Calculated properties

When CrFe2Pt in I-4m2 is calculated with r²SCAN, the Cr magnetic moment is -2.97 μ_B and the Pt magnetic moment is 0.20 μ_B. We ran r²SCAN on triclinic LiCu2PdCl6 in P1 and found that its Pd magnetic moment is 0.03 μ_B. We ran r²SCAN on orthorhombic TaFeIrPt in Pmmm and found that its Ta magnetic moment is -0.41 μ_B, its Fe magnetic moment is 2.61 μ_B, its Ir magnetic moment is 0.08 μ_B and its Pt magnetic moment is 0.03 μ_B. We ran r²SCAN on tetragonal Ti4Pd4Au in I4/mmm and found that its Ti magnetic moment is 0.37 μ_B, its Pd magnetic moment is 0.07 μ_B and its Au magnetic moment is 0.04 μ_B. We ran r2SCAN+U on orthorhombic La3PuO7 in Cmcm and found that its Pu magnetic moment is 2.77 μ_B. We ran r²SCAN on cubic Ta2VRu in Fm-3m and found that its Ta magnetic moment is -0.10 μ_B, its V magnetic moment is 0.91 μ_B and its Ru magnetic moment is 0.09 μ_B. We ran r2SCAN+U+rVV10 on trigonal KCaCrCl6 in P-31c and found that its Cr magnetic moment is 2.75 μ_B. We ran r²SCAN on triclinic NaSr2OsO6 in P-1 and found that its Os magnetic moment is 0.44 μ_B.